Crystal	Space group	Method	Unit cell volume (Z = 2) [Å³]
Li$_2$MgSiO$_4$	I-4	PBEsol	165.0